Simulation summary

[r²SCAN] NdMn2Ge2 (space group I4/mmm) (remark: 4f moments left out): net magnetization = 0.00 μB/atom; vs lab value: saturation moment per atom = 1.2 μB (ThCr2Si2 type, powder, 4.2 K, at 20 kOe, Faraday method)